First-principles data

## Mn₃Fe (Pm-3m)
DFT-LDA results
unit cell volume: 39.90 Å³
number of atoms in the cell: 4

## Al₅PSb₄ (R3m)
GGA-PBEsol results
volume of the unit cell (hexagonal axes): 819.3 Å³
number of formula units Z: 3